Computed values

According to r²SCAN, Sn5Nb6La in No. 166 has a mean interband ε2 from 800 to 2500 nm of 38. At the r2SCAN+rVV10 level, BiRhSr in No. 62 shows a mean interband ε2 from 800 to 2500 nm of 29. At the r²SCAN level, GaRuSc2 in No. 123 shows a mean interband ε2 from 800 to 2500 nm of 16. At the r²SCAN level, SnNb3B2 in No. 194 shows a mean interband ε2 from 800 to 2500 nm of 29. According to r²SCAN, MgPt2B in P6222 has a mean interband ε2 from 800 to 2500 nm of 30. At the r²SCAN level, Mo13ScP9 in No. 187 shows a mean interband ε2 from 800 to 2500 nm of 51. According to r²SCAN, Ca6Cu2Sn7 in C2/m has a mean interband ε2 from 800 to 2500 nm of 15. According to r²SCAN, WSc3C3 in No. 63 has a mean interband ε2 from 800 to 2500 nm of 14. At the r²SCAN level, MgYSi2 in No. 141 shows a mean interband ε2 from 800 to 2500 nm of 35. According to r²SCAN, In5ZnZr6 in No. 65 has a mean interband ε2 from 800 to 2500 nm of 23. According to r²SCAN, PdTi2Si2 in No. 127 has a mean interband ε2 from 800 to 2500 nm of 37. According to r²SCAN, Zr3PtAl3Si2 in P-62m has a mean interband ε2 from 800 to 2500 nm of 31. According to r²SCAN, Pt2LuB in No. 180 has a mean interband ε2 from 800 to 2500 nm of 34. According to r²SCAN, RhSrBN in No. 129 has a mean interband ε2 from 800 to 2500 nm of 9.4. At the r²SCAN level, AlGaPt2Mg4 in No. 187 shows a mean interband ε2 from 800 to 2500 nm of 14. According to r²SCAN, Co2Sc2Ge in No. 71 has a mean interband ε2 from 800 to 2500 nm of 29.